We ran GGA-PBEsol on Rb2Li2SeTe (P4mm) and found that its volume of the conventional unit cell is 171.1 Å³, its number of formula units Z is 1 and its volume per atom is 28.52 Å³.
When ReP2 (P63/mmc) is calculated with r²SCAN, the volume of the conventional unit cell is 94.18 Å³, the number of formula units Z is 2 and the volume per atom is 15.70 Å³.
When Sr2Ca2Pb2P2BiSb (Cm) is calculated with CAM-B3LYP+SOC (remark: doubtful: it relaxed to a cell whose proportions differ from the given one's by over 8%), the volume of the conventional unit cell is 661.4 Å³ and the number of formula units Z is 2.
When trigonal NiSnN2 (nickel tin nitride) (#156) is calculated with PET-OMat-S (machine-learned potential), the volume of the conventional unit cell is 52.23 Å³ and the number of formula units Z is 1.
When rhombohedral LiLuS2 (lithium lutetium sulfide) (#166) is calculated with r²SCAN+rVV10, the volume of the conventional unit cell (hexagonal axes, 12 atoms) is 230.4 Å³.
We ran r²SCAN+U+rVV10 on monoclinic CrRhBr6 (chromium rhodium bromide) (#5) and found that its volume of the conventional unit cell (Z = 2) is 420.0 Å³.
When trigonal ZrSSe (#156) is calculated with optB88-vdW, the volume of the conventional unit cell is 73.38 Å³ and the number of formula units Z is 1.
We ran r²SCAN on rhombohedral La13Sm3Mg4Cu4 intermetallic (#160) and found that its volume of the conventional unit cell (hexagonal axes) is 2229 Å³ and its number of atoms in the cell is 72.
We ran r²SCAN on cubic LaPtSb (lanthanum platinum antimonide) (#216) and found that its volume of the conventional unit cell is 319.8 Å³ and its number of atoms in the cell is 12.
We ran r²SCAN on tetragonal Sr2PdO4 (strontium palladium oxide) (#139) and found that its volume of the conventional unit cell is 194.2 Å³ and its number of atoms in the cell is 14.
We ran MACE-MPA-0+D3(BJ) (machine-learned potential) on cubic MgZnAl4O8 (magnesium zinc aluminum oxide) (#216) and found that its volume of the conventional unit cell is 534.6 Å³, its number of atoms in the cell is 56 and its volume per atom is 9.546 Å³.
When cubic TaAlPbSrO6 (#216) is calculated with MACE-MPA-0 (machine-learned potential), the volume of the conventional unit cell is 495.5 Å³ and the number of formula units Z is 4.
We ran HSE on rhombohedral Nb2InC (niobium indium carbide) (#160) and found that its volume of the conventional unit cell (hexagonal axes, Z = 3) is 186.5 Å³.
We ran r²SCAN on Pd6GeSi2 (P-62m) and found that its volume of the conventional unit cell (9 atoms) is 130.2 Å³.
When Fe4Zn3 (I4/mmm) is calculated with r²SCAN, the volume of the conventional unit cell (14 atoms) is 177.0 Å³.
When orthorhombic TaLaO4 is calculated with GGA-PBE, the volume of the conventional unit cell is 337.4 Å³, the number of atoms in the cell is 24 and the volume per atom is 14.06 Å³.
We ran r²SCAN on InTaO3 (Fd-3m) and found that its volume of the conventional unit cell (80 atoms) is 1185 Å³.
We ran GGA-PBEsol on rutile-type OsO2 and found that its volume of the conventional unit cell (Z = 2) is 63.11 Å³.
When CuInSSe (Pmm2) is calculated with GGA-PBEsol, the volume of the conventional unit cell is 89.61 Å³, the number of formula units Z is 1 and the volume per atom is 22.40 Å³.
When tetragonal BaSrCu4O4 (barium strontium copper oxide) (#119) is calculated with r²SCAN, the volume of the conventional unit cell is 311.6 Å³ and the number of atoms in the cell is 20.
When Cs2Ba2AsSb (P4mm) is calculated with TM, the volume of the conventional unit cell (6 atoms) is 285.1 Å³.
We ran GGA-PBE on rhombohedral AgCo7O8 (silver cobalt oxide) (#166) and found that its volume of the conventional unit cell (hexagonal axes) is 466.5 Å³, its number of atoms in the cell is 48 and its volume per atom is 9.718 Å³.
We ran GGA-PBE on monoclinic BaCO3 (P21/m) and found that its volume of the conventional unit cell (10 atoms) is 162.1 Å³ and its volume per atom is 16.21 Å³.
We ran GGA-PBEsol on orthorhombic La4PdO8 (lanthanum palladium oxide) (#65) and found that its volume of the conventional unit cell is 362.3 Å³ and its number of atoms in the cell is 26.
We ran r²SCAN on orthorhombic La3CuO (lanthanum copper oxide) (#63) and found that its volume of the conventional unit cell is 487.2 Å³ and its number of atoms in the cell is 20.
We ran r²SCAN on BaZnSe2 (P42/m) and found that its volume of the conventional unit cell (8 atoms) is 284.8 Å³ and its volume per atom is 35.60 Å³.
When rhombohedral Mn3Te8 (manganese telluride) (#148) is calculated with r²SCAN+rVV10, the volume of the conventional unit cell (hexagonal axes) is 935.2 Å³ and the number of atoms in the cell is 33.
When Ag6InSn (P4/mmm) is calculated with PET-OMat-S (machine-learned potential), the volume of the conventional unit cell (8 atoms) is 153.8 Å³.
When tetragonal LaUO4 (lanthanum uranium oxide) (#141) is calculated with r²SCAN, the volume of the conventional unit cell is 331.7 Å³ and the number of atoms in the cell is 24.
When Li2ZnGeS4 (I-42m) is calculated with SevenNet-l3i5 (machine-learned potential), the volume of the conventional unit cell (16 atoms) is 323.8 Å³ and the volume per atom is 20.24 Å³.
When tetragonal ScTi2Co3 intermetallic (#123) is calculated with GGA-PBEsol, the volume of the conventional unit cell is 80.17 Å³, the number of atoms in the cell is 6 and the volume per atom is 13.36 Å³.
When Y6Ni20P13 (P-6) is calculated with r²SCAN, the volume of the conventional unit cell is 512.9 Å³, the number of formula units Z is 1 and the volume per atom is 13.15 Å³.